Simulation summary

r²SCAN gives In2 Mg3 Sc3 (space group Pm) a reflectivity for light of wavelength 450 nm of 52 %, a reflectivity for light of wavelength 550 nm of 56 %, a reflectivity for light of wavelength 633 nm of 58 % and a reflectivity for light of wavelength 650 nm of 58 %. GGA-PBEsol predicts that Ag2 Cd1 Se2 Si1 Te2 (space group C2) has a directionally averaged hole effective mass (harmonic mean) of 0.331 m0. r²SCAN gives a dilute Pd solute in Fe3Ge (space group Pm-3m) (remark: it replaces Fe; with a chemical potential of -0.1 eV for the replaced atom) a solution energy relative to the elemental solute of 0.13 eV. r²SCAN gives Ge1 N1 Sr1 (space group P4/nmm) a reflectivity for light of wavelength 450 nm of 27 %, a reflectivity for light of wavelength 550 nm of 61 %, a reflectivity for light of wavelength 633 nm of 64 % and a reflectivity for light of wavelength 650 nm of 64 %. r2SCAN+rVV10 predicts that amorphous Ge22Sb22Se34Te22 (remark: a learned potential made the glass; its conductivities tend to be high) has a κ_min (Cahill-Pohl, 300 K) of 0.26 W/m-K, a Cahill-Pohl minimum thermal conductivity at high temperature of 0.27 W/m-K, a longitudinal sound velocity of 2.30 km/s and a shear-wave velocity V_S of 1.23 km/s. r²SCAN predicts that Cu2 Ge1 S1 Se2 (space group Cmc21) has a lowest zone-center optical phonon frequency (negative if imaginary) of 53.62 1/cm. optB86b-vdW predicts that Cl2 Hf1 S2 (space group C2/m) (remark: doubtful: it includes the strain energy of another functional's geometry) has a formation energy of -1.58 eV per atom. r²SCAN gives Cd2 Fe3 Si1 (space group R-3m) (+2.4% isotropic strain within the (0001) plane) (remark: doubtful) a ΔE vs. the undeformed cell of 10.60 meV per atom. r²SCAN gives La2 Ru1 Sn2 (space group C2/m) a La 5d contribution to N(E_F) in states per eV per La atom of 0.81, a La 4f contribution to N(E_F) in states per eV per La atom of 0.072, a Ru 4d contribution to N(E_F) in states per eV per Ru atom of 0.79, a Sn 5s contribution to N(E_F) in states per eV per Sn atom of 0.027 and a Sn 5p contribution to N(E_F) in states per eV per Sn atom of 0.31. r²SCAN predicts that La2 Zn1 (space group I4/mmm) has a bulk modulus B_0 of 36 GPa. r2SCAN+rVV10 predicts that a neutral Co-on-Mo antisite in TiVMoCo (space group F-43m) (32-atom cell) has a density of states within about 0.4 eV of the Fermi energy of 0.634 states/eV per atom, a spin polarization P close to the Fermi level of 33.62 %, a net spin magnetic moment per cell of 4.375 μ_B and a maximum atom-resolved spin moment of 1.506 μ_B. r2SCAN+U gives NiCoPuO6 (space group P-31c) an E_above_hull of 168 meV per atom and a density of 7.88 g cm⁻³. MACE-MPA-0 (machine-learned potential) gives the (100) surface of SrCaSi4 (space group I-4m2) (4.3 Å film) an E_surf of 0.75 J/m². PET-OMat-S (machine-learned potential) gives As2 Se1 Te2 (space group P21/m) (remark: without LO-TO splitting) a highest optical phonon frequency at Γ of 224 1/cm. HSE predicts that Ag1 Cl6 K2 V1 (space group P-3m1) has a magnetization M of 0.20 μB/atom. r²SCAN predicts that Hf2 Mn3 V1 (space group R-3m) has a plasma energy ħω_p of 2.56 eV, a Fermi-surface rms average of v_F of 2.49 ×10⁵ m/s, an interconnect figure of merit ρλ of 23.5 ×10⁻¹⁶ Ω m², a minimum unscreened plasma frequency of 2.49 eV, a maximum plasma frequency of 2.59 eV and an electrical resistivity times electron mean free path (ρ·λ) for transport along the best axis of 22.6 ×10⁻¹⁶ Ω m².